| formula | symmetry | method | remark | result | experiment |
|---|---|---|---|---|---|
| tetragonal CuGaSnSe4 | I-4 | hybrid DFT (HSE06) | - | a 5.657 Å; lattice parameter c 11.12 Å; D_calc 5.301 g/cm3; average nearest-neighbor distance 2.449 Å; distance from copper to the closest atom in its first coordination shell 2.457 Å; first-shell Cu bond distance (max.) 2.457 Å | CuGaSnSe4 (tetragonal): density 5.49 g/cm³ (experimental) |
| cubic LaB6(111)/tetragonal AlInAs2(100) [zincblende (110)] interface | - | r2SCAN+rVV10 | this method failed a lab check: work of separation | work of separation (WoS) 0.765 J/m2 | - |